{"compound": "CoNi5", "space_group": "P-62m", "system": "ε_biax = +1% in the (0001) plane", "method": "PBEsol+DMFT", "electronic heat capacity coefficient γ [mJ/(mol K²)]": 148.62}
{"compound": "Rh6CuNiAl4", "space_group": "I4/mmm", "system": "ε_biax = -2.25% in the (100) plane", "method": "PBEsol+DMFT", "electronic heat capacity coefficient γ [mJ/(mol K²)]": 31.15}
{"compound": "Ti2W", "space_group": "I4/mmm", "system": "ε_biax = -1.5% in the (001) plane", "method": "PBEsol+DMFT", "electronic heat capacity coefficient γ [mJ/(mol K²)]": 13.725}
{"compound": "VAu", "space_group": "P2_1/m", "method": "PBEsol+DMFT", "electronic heat capacity coefficient γ [mJ/(mol K²)]": 5.680}
{"compound": "IrRu3", "space_group": "C2/m", "method": "PBEsol+DMFT", "electronic heat capacity coefficient γ [mJ/(mol K²)]": 10.640}
{"compound": "Co3NiO8", "space_group": "R-3m", "method": "PBEsol+DMFT", "electronic heat capacity coefficient γ [mJ/(mol K²)]": 54.90}
{"compound": "Ni6Ge2Si", "space_group": "P-62m", "method": "PBEsol+DMFT", "electronic heat capacity coefficient γ [mJ/(mol K²)]": 7.938}
{"compound": "Mg3Rh4Ga", "space_group": "P4/mmm", "method": "PBEsol+DMFT", "electronic heat capacity coefficient γ [mJ/(mol K²)]": 7.904}